First-principles data

Hf2S2Se4V in No. 12 by PBE+D3(BJ) (remark: doubtful) => conventional cell volume (Z = 2) 384.3 Å³
GeRu2Sn in No. 123 by SCAN+rVV10 => conventional cell volume 59.32 Å³, number of formula units Z 1